Calculated properties

Crystal	Space group	Theory	Result
tetragonal Pb₂SnSTe₂	I4/mmm	HSE06 hybrid DFT	volume of the conventional unit cell 378.3 Å³; number of formula units Z 2
CuO	P42/mmc	r2SCAN meta-GGA	conventional cell volume (Z = 2) 42.92 Å³
Ba2Ag5BiSe2S4	C2/m	GGA-PBEsol	conventional cell volume 654.4 Å³; number of formula units Z 2
tetragonal BaCd₂PAs	P4mm	GGA-PBEsol	unit cell volume (Z = 1) 144.7 Å³
monoclinic MnCoPt₂Ni₂ intermetallic	P2	GGA-PBEsol	cell volume V (6 atoms) 73.78 Å³
Ti4Pt2Si3Ge	Amm2	MACE-MPA-0 (machine-learned potential)	unit cell volume 298.8 Å³; number of formula units Z 2; volume per atom 14.94 Å³
beta-MgAgSb	-	PET-OMat-S (machine-learned potential)	cell volume V 135.1 Å³; number of atoms in the cell 6; volume per atom 22.51 Å³
cubic palladium scandium oxide Pd₂Sc₂O₇	Fd3̄m	r2SCAN meta-GGA	unit-cell volume (Z = 8) 943.4 Å³; volume per atom 10.72 Å³
CrB-type YGe	-	GGA-PBEsol	cell volume 176.0 Å³; number of formula units Z 4
triclinic hafnium molybdenum oxide HfMoO₄	P1̄	r2SCAN+U	conventional cell volume 767.5 Å³; number of formula units Z 12
monoclinic SrCaI₃Br	C2/m	MACE-MPA-0+D3(BJ) (machine-learned potential)	unit cell volume 983.9 Å³; number of atoms in the cell 24
rhombohedral gadolinium scandium nitride GdScN₂	R3̄m	r2SCAN meta-GGA	unit cell volume (hexagonal axes, Z = 6) 320.2 Å³; volume per atom 13.34 Å³
cubic Ru₃Rh intermetallic	Pm3̄m	optB86b-vdW	cell volume V (Z = 1) 54.48 Å³
AuNi2Sn	Fm-3m	r2SCAN+rVV10	unit cell volume 228.6 Å³; number of formula units Z 4
orthorhombic IrSbS	Pca2₁	r2SCAN meta-GGA	volume of the conventional unit cell (12 atoms) 224.1 Å³; volume per atom 18.68 Å³
tetragonal MgGeBi₂	I4̄2d	r2SCAN meta-GGA	unit cell volume (16 atoms) 550.3 Å³; volume per atom 34.40 Å³
monoclinic Zr₂TiS₃Cl₃	P2/c	r2SCAN+rVV10	volume of the conventional unit cell (18 atoms) 391.7 Å³
tetragonal strontium lead titanium oxide SrPbTi₂O₆	I4̄2m	PET-OMAD-S (machine-learned potential)	unit cell volume (20 atoms) 238.1 Å³; volume per atom 11.90 Å³
monoclinic NaLaSeS	C2/m	PET-OMat-S (machine-learned potential)	cell volume V 437.1 Å³; number of atoms in the cell 16
half-Heusler YPdBi	-	r2SCAN meta-GGA	unit cell volume (12 atoms) 299.2 Å³; volume per atom 24.93 Å³
orthorhombic cesium sodium phosphide CsNaP₃	Fmmm	HSEsol	unit cell volume 1033 Å³; number of formula units Z 8
orthorhombic yttrium nickel boride YNiB₂	Amm2	r2SCAN+rVV10+SOC	unit-cell volume (8 atoms) 108.3 Å³
orthorhombic TiTaNbAl₉ intermetallic	Fmm2	PET-OMat-S (machine-learned potential)	unit-cell volume 765.9 Å³; number of formula units Z 4; volume per atom 15.96 Å³
CuAu-ordered GaAlN2	P-4m2	GGA-PBEsol	conventional cell volume 43.71 Å³; number of formula units Z 1